## Cd3Rh on amorphous Al2O3
r²SCAN results
remark: a learned potential made the glass
work function of the parted electrode: 3.767 eV
unrelaxed work of separation: 0.721 J/m²

## M-GdTaO₄, O 1s XPS peak, reference: IrO2, in space group 136
r²SCAN results
binding energy from the valence band top: 527.85 eV
binding energy shift: -2.15 eV
initial state part of the shift: -3.65 eV
screening part of the shift: 1.50 eV

## Y2Ag3Zn (Pmm2)
r²SCAN results
colour CIELAB (L*): 87
colour CIELAB (a*): -3
colour CIELAB (b*): 19
colour CIELAB (C*): 19

## P42/mnm RuO2(101) on P63/mmc Ta2AlC(0001)
r2SCAN+rVV10 results
work of separation: 5.45 J/m²
shortest distance across: 2.00 Å
contact potential: 0.160 eV

## rhombohedral LaNi₂Si (R-3m, No. 166)
r²SCAN results
shear modulus: 29 GPa
Young's modulus: 80 GPa

## monoclinic C₁₀H₈N₂ (P2₁/c, No. 14)
r2SCAN+rVV10 results
hole mass (at 3° from a): 1.9 m_e
hole mass (at 3° from the normal to the ab plane): 12 m_e
hole mass (along b): 19 m_e

## La2Mg4RhIr (Amm2)
r²SCAN results
permittivity at 633 nm (ε1): 1.8
permittivity at 633 nm (ε2): 18

## Fdd2 Y3Ge5(011) on F-43m ZnSe(100)
r2SCAN+rVV10 results
shortest distance across: 2.56 Å
interface dipole: -1.51 eV

## orthorhombic CsLuFeO₃ (Cmcm, No. 63)
r2SCAN+U results
energy above hull: 180 meV/atom
density: 6.41 g/cm³

## tetragonal V₂Pt₉Ga (P4/mmm, No. 123)
r²SCAN results
largest spin moment within a sphere: 1.41 μB

## Ca4Au4AsP3 (Imm2)
r²SCAN results
lowest optical phonon at the zone centre (negative if imaginary): 49.67 cm⁻¹

## Mg2AsI (R-3m)
r2SCAN+rVV10 shifted to the HSE06 gap results
calculated onset above band gap: 0.85 eV
onset of direct absorption at 10 per μm: 3.20 eV
direct absorption at 589 nm: 1.1 per μm
efficiency of an ideal solar cell 0.5 μm thick by direct absorption: 10.8 %